Calculated properties

Within DFT (r2SCAN), HfZr2NiRh2In3 (space group #38) is found to have a mean interband ε2 from 800 to 2500 nm of 26. Within DFT (r2SCAN), Mg2Cr3VS8 (space group R-3m) (at 300 K) is found to have a cubic forces at classical thermal displacements percent of harmonic of 17, a four phonon percent of heat carrying phonons scattering of 5 and a tunnelling percent of conductivity of 4. TiPt2S3Se3 (space group #156) was studied in vdW-DF, where its formation energy equals -0.7 eV/atom. Ga3AlN3As (space group #8) was studied in hybrid DFT (HSE06), where its density of states within about 0.4 eV of the Fermi level equals 0.039 states/eV per atom. Within DFT (r2SCAN), EuTiCr3As5 (space group P63mc) is found to have a density of 6.49 g/cm³, an energy above competing phases of 13 meV/atom, a cohesive energy of 3.89 eV/atom and a states at Fermi level of 0.25 per eV per atom. La2Al (space group #62) was studied in DFT (r2SCAN), where its resistivity times mean free path along worst axis equals 44.6 ×10⁻¹⁶ Ω m². Conduction electrons in MgHg2Cd2Te5 (space group #119) was studied in HSE06 + spin-orbit coupling, where its Seebeck coefficient at 300 K (doping 1e+18 per cm³) equals -183 μV/K and its Seebeck coefficient at 300 K (doping 1e+19 per cm³) equals -59 μV/K. MgSc2Te4 (space group #12) was studied in r²SCAN+rVV10, where its volume equals 29 Å³/atom.